La6FePb2 in Fm-3m, no. 225 by r2SCAN meta-GGA -> total magnetic moment per formula unit 0.23 μB
Na2CdSe2 in Pbcn, no. 60 by r2SCAN+rVV10 -> magnetic moment 0.00 μB/formula unit
WVO4 in P21/c, no. 14 by DFT-LDA -> magnetic moment 1.97 μB/formula unit
Ir2Co3Ag in P3m1, no. 156 by r2SCAN meta-GGA (remark: another spin order may be lower) -> magnetic moment 6.94 μB per formula unit
CuGaTe2 in P-42c by r2SCAN+rVV10 -> total magnetic moment per formula unit 0.00 μB
LiCrMo2O8 in P-1, no. 2 by r2SCAN+U -> total magnetic moment 0.00 μB per formula unit
V2W3O12 in Pbcn, no. 60 by r2SCAN meta-GGA (remark: other calculations of this phase find no net moment) -> total spin moment 4.00 μB per formula unit
AgIn8GaAl6O24 in Amm2, no. 38 by r2SCANh -> total spin moment per formula unit 0.00 μB
WReS3Te in P3m1, no. 156 by PBE+D3(BJ) -> total magnetic moment 0.25 μB per formula unit
EuOs4Sb12 in Im-3, no. 204 by GGA-PBEsol -> total magnetic moment per formula unit 6.18 μB
TmCo2B2C in I4/mmm, no. 139 by HSE06 hybrid DFT (remark: another spin order may be lower) -> magnetic moment 3.31 μB per formula unit
silver fluoride (AgF) in P63/mmc, no. 194 by r2SCAN meta-GGA -> magnetic moment 0.00 μB per formula unit
Ca3CdSe4 in I4/mmm, no. 139 by r2SCAN+rVV10 -> total magnetic moment 0.00 μB/formula unit
Mg5FeNi2O8 in P4/mmm, no. 123 by GGA-PBEsol (remark: not the ground state) -> total magnetic moment per formula unit 7.32 μB
BaSe2 in C2/c by r2SCAN+rVV10 -> total magnetic moment per formula unit 0.00 μB
NaSiB in P63/mmc, no. 194 by r2SCAN+rVV10 -> total spin moment per formula unit 0.00 μB
NdAuSb in P63/mmc, no. 194 by r2SCAN meta-GGA (remark: 4f moments left out) -> total magnetic moment 0.00 μB per formula unit
K2HgB3CN2 in C2, no. 5 by r2SCAN+rVV10 -> net moment 0.00 μB/formula unit
Ni5GaAl2 in I4/mmm by r2SCAN meta-GGA -> total spin moment 0.00 μB/formula unit
Cs2MnVF6 in Pmma, no. 51 by r2SCAN+U -> total magnetic moment per formula unit 0.00 μB
Ag2CoSn in Pm by GGA-PBEsol (remark: another spin order may be lower) -> magnetic moment per formula unit 1.38 μB
Hf5CuZn4 in P4/mmm, no. 123 by r2SCAN meta-GGA -> total magnetic moment 0.00 μB per formula unit
TiGeO4 in Pmn21 by r2SCAN meta-GGA -> net magnetic moment 0.00 μB/formula unit
LaMnCo4 in Cmmm, no. 65 by GGA-PBE -> total spin moment 8.92 μB per formula unit